First-principles data

At the r2SCAN+rVV10 level, K2NaSmCl6 in P21/c shows an electron density of states mass of 11 m_e, an effective density of conduction states at 300 K of 9.3e+20 per cm³, a distance to the next conduction band of 0.00 eV, a hole mass of 11 m_e, a hole density of states mass of 11 m_e and an effective density of valence states at 300 K of 9.2e+20 per cm³.